1. monoclinic Zr$_2$TiNi$_3$PdAs$_4$ (Pm): r2SCAN calculated band gap 0.0 eV
2. orthorhombic Ti$_3$V$_3$Sb$_2$ (Pmm2): r2SCAN log moment slope with log volume 5.16, hydrostatic bulk modulus 114 GPa
3. monoclinic Ti$_8$S$_3$(1 0 0) surface (C2/m), terminated by Ti over Ti and Ti: r2SCAN work function 3.8 eV
4. MnMoF5 (C2/c): r2SCAN+U and HSE06 strongest infrared line 519 cm-1, strongest infrared line's intensity 748 km/mol, total infrared intensity 2159 km/mol, highest polar longitudinal frequency 657 cm-1
5. 2D heterostructure MoSSe/WTeSe: r2SCAN+rVV10 binding energy 17.60 meV/Å², spacing 3.535 Å, interface dipole -0.01 eV
6. YRh4CuSn2 (R-3m): r2SCAN electrons per atom (filled shells, Y 4d) 2.1, band centre from the Fermi level (filled shells, Y 4d) -3.25 eV, electrons per atom (filled shells, Rh 4d) 8.5, band centre from the Fermi level (filled shells, Rh 4d) -2.66 eV, electrons per atom (filled shells, Cu 3d) 9.7, band centre from the Fermi level (filled shells, Cu 3d) -2.51 eV
7. CaCuAsF (P4/nmm), -0.5% uniaxial strain along [100]: MS1 density of states within about 0.2 eV of the Fermi level 0.289 states/eV per atom
8. Se, (001)-cut slab, thickness ≈ 11 Å: r2SCAN+D3(BJ) density of states within about 0.2 eV of the Fermi level 0.327 states/eV per atom
9. alpha-GaPO$_4$ (P3$_1$21): r2SCAN strongest infrared line 1043 cm-1, strongest infrared line's intensity 1210 km/mol, total infrared intensity 4214 km/mol, highest polar longitudinal frequency 1193 cm-1
10. Fm-3m Pt(110)/I4$_1$/amd HfSiO$_4$(101) interface, fit 2: r2SCAN+rVV10 shortest distance across 2.11 Å, interface dipole 1.03 eV
11. BiSBr (P21/m), sheet, 5 layers: PET-OMat-S+D3(BJ) (machine-learned potential) cleavage energy 0.2 J/m²
12. orthorhombic VRuRh$_4$ (Cmmm): r2SCAN states at the Fermi level per eV per atom of its element (V 3d) 0.57, states at the Fermi level per eV per atom of its element (Ru 4d) 0.89, states at the Fermi level per eV per atom of its element (Rh 4d) 0.84
13. triclinic C$_{26}$H$_{24}$N$_6$O$_4$ (P-1): r2SCAN+rVV10 mean Bader basin volume (C) 10.0 Å³, mean Bader basin volume (H) 5.4 Å³, mean Bader basin volume (O) 16.8 Å³, mean Bader basin volume (N) 14.4 Å³
14. Fe8GaGe2 (Immm): r2SCAN quadrupole coupling size (Ge) 3.46 MHz, highest NQR line (Ge) 0.568 MHz
15. orthorhombic Ir$_5$Al$_3$ (Cmmm): PET-OMat-S (machine-learned potential) volume 14 Å³ per atom
16. orthorhombic SrMn$_2$S$_4$ (Fdd2): r2SCAN elastic constant (C11) 77.5 GPa, elastic constant (C12) 46.6 GPa, elastic constant (C13) 35.5 GPa, elastic constant (C22) 74.6 GPa, elastic constant (C23) 28.4 GPa, elastic constant (C33) 78.3 GPa